r2SCAN+rVV10 shifted to the HSE06 gap run on La₃PS₆ (Cmc2₁, no. 36) finished: computed onset–gap separation (E_onset − E_gap) = 0.11 eV, photon energy at which the direct absorption coefficient reaches 10 μm⁻¹ = 3.15 eV, direct optical absorption coefficient α at λ = 589 nm = 0.00 per μm, ideal solar cell efficiency for a 0.5 μm thick absorber with direct absorption only = 7.3 %
r2SCAN+rVV10 shifted to the HSE06 gap run on BaB2Se4 (Cccm) finished: computed onset–gap separation (E_onset − E_gap) = 1.11 eV, photon energy at which the direct absorption coefficient reaches 10 μm⁻¹ = 3.94 eV, direct optical absorption coefficient α at λ = 589 nm = 0.00 per μm, ideal solar cell efficiency for a 0.5 μm thick absorber with direct absorption only = 0.8 %
r2SCAN+rVV10 shifted to the HSE06 gap run on Ti2N2BrCl (Pmm2) finished: computed onset–gap separation (E_onset − E_gap) = 0.00 eV, photon energy at which the direct absorption coefficient reaches 10 μm⁻¹ = 3.15 eV, direct optical absorption coefficient α at λ = 589 nm = 5.9 per μm, ideal solar cell efficiency for a 0.5 μm thick absorber with direct absorption only = 30.4 %
r2SCAN shifted to the HSE06 gap run on 8H perovskite NaBa₄Ru₃O₁₂ finished: computed onset–gap separation (E_onset − E_gap) = 0.02 eV, photon energy at which the direct absorption coefficient reaches 10 μm⁻¹ = 2.49 eV, direct optical absorption coefficient α at λ = 589 nm = 0.00 per μm, ideal solar cell efficiency for a 0.5 μm thick absorber with direct absorption only = 15.8 %
r2SCAN+U shifted to the HSE06 gap run on SrMnNpO₅ (P1̄, no. 2) finished: computed onset–gap separation (E_onset − E_gap) = 0.23 eV, photon energy at which the direct absorption coefficient reaches 10 μm⁻¹ = 2.85 eV, direct optical absorption coefficient α at λ = 589 nm = 0.00 per μm, ideal solar cell efficiency for a 0.5 μm thick absorber with direct absorption only = 12.8 %
r2SCAN shifted to the HSE06 gap run on CuScAs₂O₇ (C2, no. 5) finished: computed onset–gap separation (E_onset − E_gap) = 0.48 eV, photon energy at which the direct absorption coefficient reaches 10 μm⁻¹ = 3.26 eV, direct optical absorption coefficient α at λ = 589 nm = 0.00 per μm, ideal solar cell efficiency for a 0.5 μm thick absorber with direct absorption only = 9.1 %
r2SCAN+U+rVV10 shifted to the HSE06 gap run on In₃CrCl₆ (R3̄c, no. 167) finished: computed onset–gap separation (E_onset − E_gap) = 0.19 eV, photon energy at which the direct absorption coefficient reaches 10 μm⁻¹ = 2.48 eV, direct optical absorption coefficient α at λ = 589 nm = 0.00 per μm, ideal solar cell efficiency for a 0.5 μm thick absorber with direct absorption only = 13.7 %
r2SCAN+U shifted to the HSE06 gap run on Ni₂V₃W(PO₄)₆ (P1, no. 1) finished: computed onset–gap separation (E_onset − E_gap) = 0.02 eV, photon energy at which the direct absorption coefficient reaches 10 μm⁻¹ = 4.48 eV, direct optical absorption coefficient α at λ = 589 nm = 0.00 per μm, ideal solar cell efficiency for a 0.5 μm thick absorber with direct absorption only = 13.0 %
r2SCAN shifted to the HSE06 gap run on Ra₂NiN₂ (I4/mmm, no. 139) finished: computed onset–gap separation (E_onset − E_gap) = 0.22 eV, photon energy at which the direct absorption coefficient reaches 10 μm⁻¹ = 2.32 eV, direct optical absorption coefficient α at λ = 589 nm = 0.73 per μm, ideal solar cell efficiency for a 0.5 μm thick absorber with direct absorption only = 19.3 %
r2SCAN shifted to the HSE06 gap run on Li2BaAsP (I4mm) finished: computed onset–gap separation (E_onset − E_gap) = 0.61 eV, ideal solar cell efficiency for a 0.5 μm thick absorber with direct absorption only = 16.8 %
r2SCAN+rVV10 shifted to the HSE06 gap run on Ag₂PbPuBr₈ (P1̄, no. 2) finished: computed onset–gap separation (E_onset − E_gap) = 0.04 eV, photon energy at which the direct absorption coefficient reaches 10 μm⁻¹ = 4.09 eV, direct optical absorption coefficient α at λ = 589 nm = 4.0 per μm, ideal solar cell efficiency for a 0.5 μm thick absorber with direct absorption only = 28.9 %
r2SCAN+rVV10 shifted to the HSE06 gap run on Ba₂Ag₂ThSe₅ (C2/m, no. 12) finished: computed onset–gap separation (E_onset − E_gap) = 0.29 eV, photon energy at which the direct absorption coefficient reaches 10 μm⁻¹ = 3.20 eV, direct optical absorption coefficient α at λ = 589 nm = 1.3 per μm, ideal solar cell efficiency for a 0.5 μm thick absorber with direct absorption only = 15.9 %
r2SCAN+U shifted to the HSE06 gap run on double perovskite La₂NiRuO₆ finished: computed onset–gap separation (E_onset − E_gap) = 0.21 eV, photon energy at which the direct absorption coefficient reaches 10 μm⁻¹ = 2.00 eV, direct optical absorption coefficient α at λ = 589 nm = 25 per μm, ideal solar cell efficiency for a 0.5 μm thick absorber with direct absorption only = 14.0 %
r2SCAN shifted to the HSE06 gap run on LuScN2 (R-3m) finished: computed onset–gap separation (E_onset − E_gap) = 0.90 eV, photon energy at which the direct absorption coefficient reaches 10 μm⁻¹ = 1.84 eV, direct optical absorption coefficient α at λ = 589 nm = 18 per μm, ideal solar cell efficiency for a 0.5 μm thick absorber with direct absorption only = 10.3 %
r2SCAN+rVV10 shifted to the HSE06 gap run on MnP₂S₆ (C2, no. 5) finished: computed onset–gap separation (E_onset − E_gap) = 0.17 eV, photon energy at which the direct absorption coefficient reaches 10 μm⁻¹ = 1.46 eV, direct optical absorption coefficient α at λ = 589 nm = 25 per μm, ideal solar cell efficiency for a 0.5 μm thick absorber with direct absorption only = 27.7 %
r2SCAN+rVV10 shifted to the HSE06 gap run on AtCl₃ (Cmc2₁, no. 36) finished: computed onset–gap separation (E_onset − E_gap) = 0.35 eV, photon energy at which the direct absorption coefficient reaches 10 μm⁻¹ = 3.79 eV, direct optical absorption coefficient α at λ = 589 nm = 0.00 per μm, ideal solar cell efficiency for a 0.5 μm thick absorber with direct absorption only = 8.8 %
r2SCAN shifted to the HSE06 gap run on Ra2Ag5CmS6 (C2/m) finished: computed onset–gap separation (E_onset − E_gap) = 0.23 eV, photon energy at which the direct absorption coefficient reaches 10 μm⁻¹ = 3.21 eV, direct optical absorption coefficient α at λ = 589 nm = 0.00 per μm, ideal solar cell efficiency for a 0.5 μm thick absorber with direct absorption only = 13.2 %
r2SCAN+rVV10 shifted to the HSE06 gap run on K₂HfSe₃ (Cmcm, no. 63) finished: computed onset–gap separation (E_onset − E_gap) = 0.08 eV, photon energy at which the direct absorption coefficient reaches 10 μm⁻¹ = 2.51 eV, direct optical absorption coefficient α at λ = 589 nm = 0.00 per μm, ideal solar cell efficiency for a 0.5 μm thick absorber with direct absorption only = 17.2 %
r2SCAN shifted to the HSE06 gap run on Ba₂CaReO₆ (P1̄, no. 2) finished: computed onset–gap separation (E_onset − E_gap) = 0.10 eV, photon energy at which the direct absorption coefficient reaches 10 μm⁻¹ = 1.33 eV, direct optical absorption coefficient α at λ = 589 nm = 35 per μm, ideal solar cell efficiency for a 0.5 μm thick absorber with direct absorption only = 25.7 %
r2SCAN+rVV10 shifted to the HSE06 gap run on GaAl₂Te₃ (C2/m, no. 12) finished: computed onset–gap separation (E_onset − E_gap) = 0.29 eV, photon energy at which the direct absorption coefficient reaches 10 μm⁻¹ = 3.05 eV, direct optical absorption coefficient α at λ = 589 nm = 0.49 per μm, ideal solar cell efficiency for a 0.5 μm thick absorber with direct absorption only = 16.5 %
r2SCAN+rVV10 shifted to the HSE06 gap run on BaAgAsS₃ (C2/m, no. 12) finished: computed onset–gap separation (E_onset − E_gap) = 0.40 eV, photon energy at which the direct absorption coefficient reaches 10 μm⁻¹ = 2.91 eV, direct optical absorption coefficient α at λ = 589 nm = 0.22 per μm, ideal solar cell efficiency for a 0.5 μm thick absorber with direct absorption only = 14.7 %
r2SCAN shifted to the HSE06 gap run on Cs2CrTe3O12 (R-3m) finished: computed onset–gap separation (E_onset − E_gap) = 0.20 eV, photon energy at which the direct absorption coefficient reaches 10 μm⁻¹ = 2.68 eV, direct optical absorption coefficient α at λ = 589 nm = 0.00 per μm, ideal solar cell efficiency for a 0.5 μm thick absorber with direct absorption only = 8.4 %
r2SCAN shifted to the HSE06 gap run on Ba₁₆Re₆O₃₇ (C2/m, no. 12) finished: computed onset–gap separation (E_onset − E_gap) = 0.70 eV, photon energy at which the direct absorption coefficient reaches 10 μm⁻¹ = 3.92 eV, direct optical absorption coefficient α at λ = 589 nm = 0.00 per μm, ideal solar cell efficiency for a 0.5 μm thick absorber with direct absorption only = 2.1 %
r2SCAN+rVV10 shifted to the HSE06 gap run on RbCrTe₂ (R3m, no. 160) finished: computed onset–gap separation (E_onset − E_gap) = 0.71 eV, photon energy at which the direct absorption coefficient reaches 10 μm⁻¹ = 1.70 eV, direct optical absorption coefficient α at λ = 589 nm = 31 per μm, ideal solar cell efficiency for a 0.5 μm thick absorber with direct absorption only = 13.0 %
r2SCAN+rVV10 shifted to the HSE06 gap run on Cs₂Zn₃GeP₄ (C222, no. 21) finished: computed onset–gap separation (E_onset − E_gap) = 0.97 eV, photon energy at which the direct absorption coefficient reaches 10 μm⁻¹ = 2.98 eV, direct optical absorption coefficient α at λ = 589 nm = 3.1 per μm, ideal solar cell efficiency for a 0.5 μm thick absorber with direct absorption only = 13.6 %
r2SCAN shifted to the HSE06 gap run on GdAl₂₂O₃₄ (P1̄, no. 2) finished: computed onset–gap separation (E_onset − E_gap) = 0.13 eV, photon energy at which the direct absorption coefficient reaches 10 μm⁻¹ = 8.07 eV, direct optical absorption coefficient α at λ = 589 nm = 0.00 per μm, ideal solar cell efficiency for a 0.5 μm thick absorber with direct absorption only = 10.6 %
r2SCAN+rVV10 shifted to the HSE06 gap run on Cs₂CuCl₇ (I4/mmm, no. 139) finished: computed onset–gap separation (E_onset − E_gap) = 0.00 eV, photon energy at which the direct absorption coefficient reaches 10 μm⁻¹ = 1.85 eV, ideal solar cell efficiency for a 0.5 μm thick absorber with direct absorption only = 27.1 %
r2SCAN+rVV10 shifted to the HSE06 gap run on TlBr₂F (C2/m, no. 12) finished: computed onset–gap separation (E_onset − E_gap) = 0.22 eV, photon energy at which the direct absorption coefficient reaches 10 μm⁻¹ = 3.30 eV, direct optical absorption coefficient α at λ = 589 nm = 0.00 per μm, ideal solar cell efficiency for a 0.5 μm thick absorber with direct absorption only = 6.7 %
r2SCAN shifted to the HSE06 gap run on IrSe2F (C2/m) finished: computed onset–gap separation (E_onset − E_gap) = 0.31 eV, photon energy at which the direct absorption coefficient reaches 10 μm⁻¹ = 1.96 eV, ideal solar cell efficiency for a 0.5 μm thick absorber with direct absorption only = 23.6 %
r2SCAN shifted to the HSE06 gap run on NbVCo₂Ge₂ (Pm, no. 6) finished: computed onset–gap separation (E_onset − E_gap) = 0.54 eV, photon energy at which the direct absorption coefficient reaches 10 μm⁻¹ = 2.28 eV, direct optical absorption coefficient α at λ = 589 nm = 1.4 per μm, ideal solar cell efficiency for a 0.5 μm thick absorber with direct absorption only = 16.4 %
r2SCAN+U+rVV10 shifted to the HSE06 gap run on Rb2NiHCl6 (C2/m) finished: computed onset–gap separation (E_onset − E_gap) = 0.05 eV, photon energy at which the direct absorption coefficient reaches 10 μm⁻¹ = 2.31 eV, direct optical absorption coefficient α at λ = 589 nm = 1.4 per μm, ideal solar cell efficiency for a 0.5 μm thick absorber with direct absorption only = 20.4 %
r2SCAN+rVV10 shifted to the HSE06 gap run on BaCuScTe3 (Cmcm) finished: computed onset–gap separation (E_onset − E_gap) = 0.42 eV, photon energy at which the direct absorption coefficient reaches 10 μm⁻¹ = 2.20 eV, direct optical absorption coefficient α at λ = 589 nm = 7.2 per μm, ideal solar cell efficiency for a 0.5 μm thick absorber with direct absorption only = 16.6 %